Task: estimate the DD-RSH-CAM result for a Va_Se center in In2SSe2 [I4_1md] (remark: further charges may be stable).
Answer: trap level Et − Ev (+2/0) 1.31 eV, trap depth Ec − Et (+2/0) 1.78 eV, trap level Et − Ev (0/-2) 2.67 eV and trap depth Ec − Et (0/-2) 0.42 eV